trigonal K1.5Na0.5CrO4
functional: PET-OMat-S+D3(BJ) (machine-learned potential)
unit cell volume: 223.0 Å³
number of atoms in the cell: 14

Ge3As4 (I-43d)
functional: SevenNet-l3i5+D3(BJ) (machine-learned potential)
cell volume V (28 atoms): 611.5 Å³
volume per atom: 21.84 Å³

Na2PrAsSeS3 (P21)
functional: r2SCAN+rVV10
unit-cell volume (16 atoms): 386.2 Å³

SrMg2Ge (P4/nmm)
functional: r²SCAN
volume of the unit cell (Z = 2): 229.7 Å³

VRu2Ga (Fm-3m)
functional: GGA-PBEsol
cell volume: 210.5 Å³
number of atoms in the cell: 16
volume per atom: 13.16 Å³

Rb2AgSb (Cmcm)
functional: r2SCAN+rVV10
unit cell volume (Z = 4): 589.6 Å³

BaZnNiGa (R3m)
functional: LDA
unit cell volume (hexagonal axes, 12 atoms): 257.6 Å³

Ti5Pd5Pt2 (C2/m)
functional: r²SCAN
cell volume: 369.4 Å³
number of formula units Z: 2
volume per atom: 15.39 Å³

K2MgZrSeS3 (Pm)
functional: GGA-PBEsol
unit cell volume (8 atoms): 186.2 Å³
volume per atom: 23.27 Å³

LaTi2AlO6 (Pmn21)
functional: r²SCAN
unit cell volume (Z = 2): 226.6 Å³

IrPtSn4 (P4/mmm)
functional: r²SCAN
conventional cell volume (Z = 1): 131.9 Å³

Cs2NaTaTe2Se2 (C2)
functional: SCAN
cell volume: 625.8 Å³
number of formula units Z: 2

cubic Laves phase HfNi2
functional: vdW-DF-cx
unit cell volume (24 atoms): 321.7 Å³

Ca2AlRuO6 (P4/mmm)
functional: r²SCAN
unit-cell volume (10 atoms): 108.8 Å³
volume per atom: 10.88 Å³

Ga12SbAs2P9 (Cm)
functional: r2SCAN+rVV10
cell volume (Z = 2): 1012 Å³

ordered Ga0.5Al0.5P (P-4m2)
functional: r²SCAN
cell volume V: 82.29 Å³
number of atoms in the cell: 4

Au3Cu3P2S8 (P1)
functional: GGA-PBEsol
unit cell volume (16 atoms): 302.1 Å³

GeSb2S4 (I-4m2)
functional: RPBE
volume of the unit cell (14 atoms): 347.8 Å³
volume per atom: 24.84 Å³

Ni4NbWAl6 (C2/m)
functional: HSE06
cell volume V (24 atoms): 320.1 Å³
volume per atom: 13.34 Å³

Tm2GeI2 (R-3m)
functional: vdW-DF-cx
cell volume V (hexagonal axes): 458.4 Å³
number of atoms in the cell: 15
volume per atom: 30.56 Å³

Ba4CuN3 (P2/m)
functional: r²SCAN
cell volume (80 atoms): 2170 Å³
volume per atom: 27.12 Å³

In2GeTe (I-42d)
functional: r2SCAN+D3(BJ)
volume of the unit cell (16 atoms): 516.0 Å³
volume per atom: 32.25 Å³

Mg2ZnHgSTe3 (Pmm2)
functional: LDA
cell volume V: 230.6 Å³
number of formula units Z: 1
volume per atom: 28.83 Å³

V2MoPd (P4/nmm)
functional: r2SCAN-L
unit cell volume (Z = 2): 115.7 Å³

ordered CdTe0.5Se0.5 (R3m)
functional: r2SCAN+rVV10
unit cell volume (hexagonal axes): 377.0 Å³
number of atoms in the cell: 12

FePd (P63/mmc)
functional: MACE-MPA-0 (machine-learned potential)
conventional cell volume (4 atoms): 56.42 Å³

Rh3Co (Pm-3m)
functional: HISS
remark: doubtful
unit-cell volume (Z = 1): 56.00 Å³

CuIn2Bi (R3m)
functional: GGA-PBEsol
unit-cell volume (hexagonal axes, 12 atoms): 288.4 Å³
volume per atom: 24.03 Å³

Pt2ThO4 (I41/a)
functional: r2SCAN+rVV10
unit cell volume: 360.6 Å³
number of atoms in the cell: 28

Mg8Pt2Ge (C2/m)
functional: r²SCAN
unit cell volume (22 atoms): 421.7 Å³

YInSi2O7 (C2)
functional: rSCAN
unit cell volume: 273.7 Å³
number of atoms in the cell: 22

YInF6 (Fm-3m)
functional: r²SCAN
unit cell volume (Z = 4): 612.6 Å³